Calculated properties

At the r²SCAN level, Co₂BeO₄ [P6₃mc] shows an average volume per atom of 8.1 Å^3/atom.
According to HSE06 with spin–orbit coupling, free holes in GaH₆B [C2/c] has a S at carrier concentration 1e+18 cm⁻³ and T = 600 K of 695 μV K⁻¹, a S at carrier concentration 1e+19 cm⁻³ and T = 600 K of 497 μV K⁻¹, a S at carrier concentration 1e+20 cm⁻³ and T = 600 K of 301 μV K⁻¹ and a S at carrier concentration 1e+21 cm⁻³ and T = 600 K of 124 μV K⁻¹.
At the r²SCAN+U level, NbCoCa₂O₆ [P2₁/c] (temp. 300 K) shows a phonon thermal conductivity in the a direction inside one 100 nm grain of 5.3 W m-1 K-1, a single-grain lattice thermal conductivity κl (b axis, 100 nm grain) of 5.0 W m-1 K-1 and a c-axis κph within one 100 nm crystallite of 5.2 W m-1 K-1.
According to r²SCAN+rVV10, CaMn2Sb2 [P-3m1] has a Vzz at the Ca nucleus of -0.12 ×10²¹ V/m², an EFG asymmetry parameter η at the Ca site of 0.00, an absolute value of eQV_zz/h at the calcium nucleus of 0.118 MHz, a position of the highest-frequency peak in the calcium NQR spectrum of 0.025 MHz, a Vzz at the Mn nucleus of -1.13 ×10²¹ V/m² and an EFG asymmetry parameter η at the Mn site of 0.00.
At the r²SCAN shifted to the HSE06 gap level, MoTmO₄F [P2₁/c] (remark: 4f levels left out) shows an optical absorption edge at 1 μm⁻¹ (direct transitions only) of 5.36 eV, a calculated absorption edge offset above Eg of 0.13 eV, an optical absorption edge at 10 μm⁻¹ (direct transitions only) of 5.42 eV, an absorption coefficient at 589 nm from direct transitions of 0.00 per μm and a maximum theoretical PV efficiency for a 0.5-micrometer-thick absorber (direct absorption only) of 0.0 %.
According to r²SCAN, AuNiLa₂ [Pmc2₁] has a Vzz at the Ni nucleus of -2.93 ×10²¹ V/m², an EFG asymmetry parameter η at the Ni site of 0.13, an absolute value of eQV_zz/h at the nickel nucleus of 11.5 MHz and a position of the highest-frequency peak in the nickel NQR spectrum of 5.75 MHz.
At the r²SCAN with HSE06 band edges level, a Sb substitutional on Ge in scheelite HfGeO₄ (remark: further charges may be stable) shows a full width at half maximum of the emission band at room temperature for hole capture at charge -1 of 0.72 eV.
At the r²SCAN level, Ni2ZnGa [P4/mmm] shows an intensity reflection coefficient at 450 nm of 37 %, an intensity reflection coefficient at 550 nm of 48 %, an intensity reflection coefficient at 633 nm of 54 % and an intensity reflection coefficient at 650 nm of 55 %.
According to HSE06, LaLiNI [R3m] has a CBM effective mass of 0.76 m_0.
At the r²SCAN with spin–orbit coupling level, n-type carriers in Cs₃N₄H₁₂F₃ [I4̄3d] shows a S at carrier concentration 1e+18 cm⁻³ and T = 600 K of -478 μV K⁻¹, a S at carrier concentration 1e+19 cm⁻³ and T = 600 K of -283 μV K⁻¹ and a S at carrier concentration 1e+20 cm⁻³ and T = 600 K of -112 μV K⁻¹.
At the r²SCAN level, Y2Zn16In [R3m] shows an average volume per atom of 15.9 Å^3/atom.
According to HSE06, the (1 0 0) face of CuRbO₂ [C2/c] (15.9 Å thick film) has a calculated band gap of 2.25 eV.